Simulation summary

1. hafnium silicate (space group Ima2, no. 46): SevenNet-0 (machine-learned potential) unit-cell volume (Z = 4) 611.3 Å³, volume per atom 25.47 Å³
2. Co3NbTe4 (space group P-43m, no. 215): PET-OMat-S (machine-learned potential) volume of the unit cell 187.5 Å³, number of formula units Z 1
3. RbBi3O4Cl2 (space group Amm2): DFT (r2SCAN) volume of the conventional unit cell 413.4 Å³, number of formula units Z 2
4. Lu6Sr2O11 (space group C2/m, no. 12): hybrid DFT (HSE06) volume of the unit cell (76 atoms) 1069 Å³, volume per atom 14.06 Å³
5. Y2Hf4W9Re3 (space group P-3m1): DFT (PBE) unit cell volume (18 atoms) 335.9 Å³
6. SnSrS2 (space group Amm2, no. 38): AM05 cell volume V (8 atoms) 194.5 Å³
7. BaCu2P2 (space group I4/mmm): DFT (PBEsol) cell volume V 183.8 Å³, number of formula units Z 2
8. PtPdGeSi (space group Pm, no. 6): DFT (r2SCAN) unit cell volume (Z = 2) 124.9 Å³
9. Ba8HfW16O51(TeO3)7 (space group Cm): DFT (r2SCAN) unit cell volume 3108 Å³, number of atoms in the cell 208
10. ZnAl2S4 (space group R-3m): MACE-MPA-0+D3(BJ) (machine-learned potential) unit-cell volume (hexagonal axes, 21 atoms) 426.8 Å³
11. Cr2CdSeS3 (space group Imm2, no. 44): DFT (r2SCAN) unit cell volume 564.8 Å³, number of formula units Z 4, volume per atom 20.17 Å³
12. TcPdO4 (space group P21/c): DFT (r2SCAN) volume of the unit cell 130.8 Å³, number of formula units Z 2
13. InRhEu (space group Pnma, no. 62): PBE+U conventional cell volume 284.4 Å³, number of formula units Z 4
14. AlPt6U (space group Cmmm, no. 65): DFT (r2SCAN) volume of the unit cell 261.4 Å³, number of formula units Z 2, volume per atom 16.34 Å³
15. TcLaSrN4 (space group P21, no. 4): r²SCAN+rVV10 conventional cell volume (14 atoms) 239.3 Å³, volume per atom 17.09 Å³
16. AlIn4N4Sb (space group R3m, no. 160): DFT (r2SCAN) cell volume (hexagonal axes) 528.7 Å³, number of atoms in the cell 30